DFT results

YMgPt4Si2 (Amm2) by r2SCAN => states at Fermi level with spin-orbit coupling 0.32 per eV per atom, cohesive energy with spin-orbit coupling 5.42 eV/atom
Ra2YbAg5S6 (C2/m) by r2SCAN => states at Fermi level with spin-orbit coupling 0.44 per eV per atom
Pd6PtAg (Fm-3m) by r2SCAN => states at Fermi level with spin-orbit coupling 1.43 per eV per atom
ordered Sn0.5Ge0.5S (Pmm2) by r2SCAN => states at Fermi level with spin-orbit coupling 0.02 per eV per atom
Bi2HfF11 (Ibam) by r2SCAN => states at Fermi level with spin-orbit coupling 0.22 per eV per atom
Ti2Sn3 (Cmce) by r2SCAN => states at Fermi level with spin-orbit coupling 0.39 per eV per atom
Ca6Ag5Bi (Immm) by r2SCAN => states at Fermi level with spin-orbit coupling 0.48 per eV per atom
BaRhBi2 (Cmcm) by r2SCAN+rVV10 => states at Fermi level with spin-orbit coupling 0.51 per eV per atom
ScPt2Zn3 (P6/mmm) by r2SCAN => states at Fermi level with spin-orbit coupling 0.52 per eV per atom, cohesive energy with spin-orbit coupling 3.83 eV/atom
BaPd2SnSb (P4/nmm) by r2SCAN => states at Fermi level with spin-orbit coupling 0.52 per eV per atom
Cu2AgAu2Ga2 (C2/m) by r2SCAN => states at Fermi level with spin-orbit coupling 0.25 per eV per atom
Y3Ir7Zn2 (R-3m) by r2SCAN => states at Fermi level with spin-orbit coupling 0.59 per eV per atom, cohesive energy with spin-orbit coupling 5.72 eV/atom
TaV2Ga2 (P4/mbm) by r2SCAN => states at Fermi level with spin-orbit coupling 0.39 per eV per atom
Ba2Pd4SnGe3 (P-4m2) by r2SCAN => states at Fermi level with spin-orbit coupling 0.54 per eV per atom
YPd2Au (P4/mmm) by r2SCAN => states at Fermi level with spin-orbit coupling 0.17 per eV per atom
PuNi4Au (F-43m) by r2SCAN => states at Fermi level with spin-orbit coupling 0.71 per eV per atom
Pd8Bi4S (Pmm2) by r2SCAN => states at Fermi level with spin-orbit coupling 0.52 per eV per atom
Ba3SrYb2Re2O12 (Cm) by r2SCAN => states at Fermi level with spin-orbit coupling 0.53 per eV per atom
Ta2Ni2Ga (Cmmm) by r2SCAN => states at Fermi level with spin-orbit coupling 0.56 per eV per atom
Ta6NiRh (Pm-3) by r2SCAN => states at Fermi level with spin-orbit coupling 0.60 per eV per atom, cohesive energy with spin-orbit coupling 7.08 eV/atom
La2Au3ZnSi4 (P-4m2) by r2SCAN => states at Fermi level with spin-orbit coupling 0.24 per eV per atom
Ag3Ga2Sn (Cmcm) by r2SCAN => states at Fermi level with spin-orbit coupling 0.34 per eV per atom
Pd8GeSb2 (C2/m) by r2SCAN => states at Fermi level with spin-orbit coupling 0.36 per eV per atom
La2TaPt4Ge3 (P-4m2) by r2SCAN => states at Fermi level with spin-orbit coupling 0.71 per eV per atom